{"formula": "BeMo2N4", "sg": "P6_3/mmc, no. 194", "xc": "r²SCAN", "conventional cell volume (Z = 4) [Å³]": 285.9}
{"formula": "cubic perovskite F3MgRb", "sg": "Pm-3m, no. 221", "xc": "PBE+D3(BJ)", "volume of the conventional unit cell (Z = 1) [Å³]": 68.90, "volume per atom [Å³]": 13.78}
{"formula": "Na2Se4SiZn", "sg": "P-3m1, no. 164", "xc": "PBE+D3(BJ)", "unit-cell volume [Å³]": 193.2, "number of atoms in the cell": 8}
{"formula": "Ca2IO3V", "sg": "P2_1/m, no. 11", "xc": "r²SCAN", "cell volume V (Z = 2) [Å³]": 240.8}
{"formula": "BiGaIn4P4", "sg": "Imm2, no. 44", "xc": "LDA", "unit-cell volume (Z = 2) [Å³]": 516.4, "volume per atom [Å³]": 25.82}
{"formula": "FO3ScSr2", "sg": "P4/nmm, no. 129", "xc": "GGA-PBEsol", "volume of the conventional unit cell (14 atoms) [Å³]": 207.3, "volume per atom [Å³]": 14.81}
{"formula": "La5RuTe4", "sg": "C2/m, no. 12", "xc": "r²SCAN", "volume of the conventional unit cell (20 atoms) [Å³]": 665.4, "volume per atom [Å³]": 33.27}
{"formula": "Cs2PtH4", "sg": "P42/mnm", "xc": "HSE06", "volume of the conventional unit cell [Å³]": 342.0, "number of formula units Z": 2}
{"formula": "Na2Si2O5", "sg": "Pna21", "xc": "r²SCAN", "conventional cell volume [Å³]": 465.5, "number of atoms in the cell": 36}
{"formula": "K2PdC2", "sg": "P-3m1", "xc": "LDA", "unit cell volume [Å³]": 111.7, "number of formula units Z": 1}
{"formula": "FO2RbSe", "sg": "Cm, no. 8", "xc": "r²SCAN", "volume of the unit cell (10 atoms) [Å³]": 183.9}
{"formula": "Ti4Nb2Sn3C3", "sg": "C2/c", "xc": "r²SCAN", "unit-cell volume [Å³]": 727.2, "number of formula units Z": 4, "volume per atom [Å³]": 15.15}
{"formula": "InGaS3", "sg": "C2/m", "xc": "GGA-PBEsol", "unit cell volume (Z = 4) [Å³]": 428.3}
{"formula": "ordered Ga0.75Al0.25N", "sg": "P-43m, no. 215", "xc": "GGA-PBEsol", "cell volume V (8 atoms) [Å³]": 89.26}
{"formula": "CoMnP2V2", "sg": "R3m, no. 160", "xc": "GGA-PBE", "conventional cell volume (hexagonal axes) [Å³]": 231.4, "number of formula units Z": 3}
{"formula": "Cs2I6K3Rb", "sg": "C2/m, no. 12", "xc": "r2SCAN+rVV10", "unit cell volume [Å³]": 1157, "number of atoms in the cell": 24}